DFT results

FeTi(PO4)2 [P21/m] | r²SCAN+U | second-order elastic constant C11 123 GPa | second-order elastic constant C12 2.0 GPa | second-order elastic constant C13 54.0 GPa | second-order elastic constant C22 128 GPa | second-order elastic constant C23 1.4 GPa | second-order elastic constant C33 146 GPa
InLi2 [Cmcm] | PBEsol | λep 0.403 | conduction-electron mean free path at room temperature 10.33 nm
La3RuAu2 [Cmmm] | r2SCAN | 5d-projected local density of states at the Fermi level per eV per lanthanum atom 0.70 | 4f-projected local density of states at the Fermi level per eV per lanthanum atom 0.094 | 4d-projected local density of states at the Fermi level per eV per ruthenium atom 0.48 | 5d-projected local density of states at the Fermi level per eV per gold atom 0.077
Bi2Y2O7 [P21] | r2SCAN | effective electron mass in the b direction 1.6 m₀ | effective mass of conduction electrons along a direction inclined 17° to the reciprocal lattice vector a* 45 m₀